With GGA-PBE, we obtain for Sn$_2$AuIn in Fm-3m, No. 225 a volume of the conventional unit cell (Z = 4) of 398.0 Å³.
With TM, we obtain for Ca$_2$MgSnN in P4/mmm, No. 123 a volume of the conventional unit cell of 104.3 Å³ and a number of atoms in the cell of 5.
With r²SCAN, we obtain for Ba3Mn2O8 in R-3m a volume of the conventional unit cell (hexagonal axes, Z = 3) of 606.5 Å³.
Calculations on NaLa$_2$TlSe$_3$S in Pm, No. 6 with HSE yield a volume of the conventional unit cell (8 atoms) of 241.3 Å³.
Calculations on LiSi$_2$N$_3$ in Cmc2$_1$, No. 36 with HSE yield a volume of the conventional unit cell (24 atoms) of 231.6 Å³.
Calculations on GaAl$_5$P$_5$Sb in P3m1, No. 156 with r²SCAN yield a volume of the conventional unit cell of 261.9 Å³ and a number of formula units Z of 1.
Calculations on Sb2Se2S in R-3m with r²SCAN+rVV10 yield a volume of the conventional unit cell (hexagonal axes, Z = 3) of 392.7 Å³.
Calculations on Co$_2$NiIn$_3$ in C2/m, No. 12 with BEEF-vdW yield a volume of the conventional unit cell of 195.5 Å³ and a number of atoms in the cell of 12.
With OFR2, we obtain for TaPt$_3$ in P2$_1$/m, No. 11 a volume of the conventional unit cell of 246.7 Å³ and a number of atoms in the cell of 16.
With GGA-PBEsol, we obtain for TiTa$_2$V$_3$N$_6$ in P3m1, No. 156 a volume of the conventional unit cell (Z = 1) of 112.3 Å³ and a volume per atom of 9.358 Å³.
With r²SCAN, we obtain for MoAlB$_4$ in P6/mmm, No. 191 a volume of the conventional unit cell of 51.48 Å³ and a number of atoms in the cell of 6.
Calculations on Nb$_2$PtNiSi$_2$ in P2$_1$/m, No. 11 with GGA-PBEsol yield a volume of the conventional unit cell (12 atoms) of 169.0 Å³.
Calculations on BaCaTe$_4$ in P4/nbm, No. 125 with GGA-PBEsol yield a volume of the conventional unit cell of 401.5 Å³ and a number of formula units Z of 2.
With PET-OMat-S (machine-learned potential), we obtain for Na$_4$GaI$_5$ in C2/m, No. 12 a volume of the conventional unit cell (20 atoms) of 708.9 Å³.
Calculations on Ba$_6$AuIn$_7$O$_{16}$ in I-42d, No. 122 with r²SCAN yield a volume of the conventional unit cell of 2621 Å³ and a number of atoms in the cell of 120.
With r²SCAN+D3(BJ), we obtain for vacancy-ordered double perovskite cesium zirconium bromide a volume of the conventional unit cell (Z = 4) of 1275 Å³.
Calculations on SrAuCu4 in P-6m2 with PET-OMat-S (machine-learned potential) yield a volume of the conventional unit cell (Z = 1) of 104.1 Å³.
Calculations on Ca$_2$CrAs$_3$ in P-1, No. 2 with MACE-MPA-0 (machine-learned potential) yield a volume of the conventional unit cell (12 atoms) of 277.5 Å³.
Calculations on Ba$_2$Mg$_3$Hf$_2$Co$_2$ in P2/m, No. 10 with GGA-PBE yield a volume of the conventional unit cell (Z = 1) of 226.7 Å³.
Calculations on Na2ThBr6 in P-31m with optB88-vdW yield a volume of the conventional unit cell of 297.1 Å³ and a number of formula units Z of 1.
With r²SCAN, we obtain for PbOs$_2$O$_6$ in Pnma, No. 62 a volume of the conventional unit cell (Z = 4) of 456.8 Å³.
Calculations on Mg$_5$Zr in P-62m, No. 189 with r²SCAN yield a volume of the conventional unit cell of 134.7 Å³, a number of formula units Z of 1 and a volume per atom of 22.45 Å³.
With GGA-PBE, we obtain for Nd2Ir2O7 in Fd-3m a volume of the conventional unit cell of 1129 Å³ and a number of formula units Z of 8.
With GGA-PBEsol, we obtain for B2 PdAl in Pm-3m, No. 221 a volume of the conventional unit cell (2 atoms) of 28.15 Å³.